Calculated properties

Co2S3 [P21/m]
functional: DFT-r2SCAN
electrons per atom (filled shells, Co 3d): 7.7
band centre from the valence band top (filled shells, Co 3d): -2.11 eV
electrons per atom (filled shells, S 3p): 4.5
band centre from the valence band top (filled shells, S 3p): -4.21 eV

AgRb3Cs2Cl6 [No. 12]
functional: r2SCAN+rVV10
electrons per atom (filled shells, Cs 5p): 6.0
band centre from the valence band top (filled shells, Cs 5p): -6.92 eV
electrons per atom (filled shells, Rb 4p): 6.0
band centre from the valence band top (filled shells, Rb 4p): -9.45 eV
electrons per atom (filled shells, Ag 4d): 9.9
band centre from the valence band top (filled shells, Ag 4d): -1.49 eV

Zr4O [No. 221]
functional: DFT-r2SCAN
electrons per atom (filled shells, Zr 4d): 3.0
band centre from the Fermi level (filled shells, Zr 4d): -1.54 eV
electrons per atom (filled shells, O 2p): 4.8
band centre from the Fermi level (filled shells, O 2p): -6.99 eV

CaFe3C4O12 [No. 146]
functional: r2SCAN+U
electrons per atom (filled shells, Fe 3d): 6.2
band centre from the valence band top (filled shells, Fe 3d): -3.26 eV
electrons per atom (filled shells, C 2p): 1.4
band centre from the valence band top (filled shells, C 2p): -7.76 eV
electrons per atom (filled shells, O 2p): 4.9
band centre from the valence band top (filled shells, O 2p): -4.93 eV

C5H11N3S [No. 14]
functional: r2SCAN+rVV10
electrons per atom (filled shells, C 2p): 2.8
band centre from the valence band top (filled shells, C 2p): -5.40 eV
electrons per atom (filled shells, H 1s): 0.6
band centre from the valence band top (filled shells, H 1s): -5.58 eV
electrons per atom (filled shells, N 2p): 3.4
band centre from the valence band top (filled shells, N 2p): -5.46 eV

InYTe2 [No. 156]
functional: r2SCAN+rVV10
electrons per atom (filled shells, Te 5p): 4.6
band centre from the valence band top (filled shells, Te 5p): -2.63 eV

ZrNiIrZn [I-4m2]
functional: DFT-r2SCAN
electrons per atom (filled shells, Zn 3d): 9.9
band centre from the Fermi level (filled shells, Zn 3d): -7.37 eV

Ir2Eu3H12 [No. 164]
functional: DFT-r2SCAN
electrons per atom (filled shells, H 1s): 1.1
band centre from the valence band top (filled shells, H 1s): -5.68 eV

Os4EuB4 [No. 86]
functional: DFT-r2SCAN
electrons per atom (filled shells, B 2p): 2.5
band centre from the Fermi level (filled shells, B 2p): -4.72 eV

MoRb3F7 [No. 8]
functional: r2SCAN+U
electrons per atom (filled shells, Rb 4p): 6.0
band centre from the valence band top (filled shells, Rb 4p): -9.38 eV
electrons per atom (filled shells, Mo 4d): 3.4
band centre from the valence band top (filled shells, Mo 4d): -3.56 eV
electrons per atom (filled shells, F 2p): 5.7
band centre from the valence band top (filled shells, F 2p): -3.67 eV

Zn2Pd2La3Si4 [No. 71]
functional: DFT-r2SCAN
electrons per atom (filled shells, La 5d): 2.1
band centre from the Fermi level (filled shells, La 5d): -2.61 eV
electrons per atom (filled shells, La 4f): 0.2
band centre from the Fermi level (filled shells, La 4f): -1.74 eV
electrons per atom (filled shells, Pd 4d): 9.2
band centre from the Fermi level (filled shells, Pd 4d): -3.55 eV

Bi3Fe2 [No. 167]
functional: DFT-r2SCAN
electrons per atom (filled shells, Fe 3d): 6.7
band centre from the Fermi level (filled shells, Fe 3d): -2.93 eV
electrons per atom (filled shells, Bi 6s): 1.9
band centre from the Fermi level (filled shells, Bi 6s): -11.17 eV
electrons per atom (filled shells, Bi 6p): 3.4
band centre from the Fermi level (filled shells, Bi 6p): -2.97 eV

K4IrH6 [Im-3m]
functional: DFT-r2SCAN
electrons per atom (filled shells, K 3p): 6.0
band centre from the Fermi level (filled shells, K 3p): -16.15 eV
electrons per atom (filled shells, Ir 5d): 8.2
band centre from the Fermi level (filled shells, Ir 5d): -3.63 eV
electrons per atom (filled shells, H 1s): 1.3
band centre from the Fermi level (filled shells, H 1s): -4.87 eV

Ni2Y3B2N3 [No. 139]
functional: DFT-r2SCAN
electrons per atom (filled shells, Y 4d): 1.6
band centre from the Fermi level (filled shells, Y 4d): -3.63 eV
electrons per atom (filled shells, Ni 3d): 8.7
band centre from the Fermi level (filled shells, Ni 3d): -2.54 eV
electrons per atom (filled shells, B 2p): 2.3
band centre from the Fermi level (filled shells, B 2p): -4.63 eV

Hf4BCS2 [No. 10]
functional: DFT-r2SCAN
electrons per atom (filled shells, Hf 5d): 2.9
band centre from the Fermi level (filled shells, Hf 5d): -3.80 eV
electrons per atom (filled shells, B 2p): 2.7
band centre from the Fermi level (filled shells, B 2p): -2.61 eV
electrons per atom (filled shells, C 2p): 3.4
band centre from the Fermi level (filled shells, C 2p): -3.78 eV

Cu2YSrBaTlO7 [No. 6]
functional: r2SCAN+U
electrons per atom (filled shells, Tl 6s): 0.9
band centre from the valence band top (filled shells, Tl 6s): -5.39 eV
electrons per atom (filled shells, Tl 6p): 0.8
band centre from the valence band top (filled shells, Tl 6p): -2.57 eV
electrons per atom (filled shells, Ba 5p): 5.9
band centre from the valence band top (filled shells, Ba 5p): -11.00 eV